Within PBE, Ni₃SmSn₂ (P6/mmm, hexagonal) is found to have a unit-cell volume of 325.6 Å³, a number of atoms in the cell of 18 and a volume per atom of 18.09 Å³.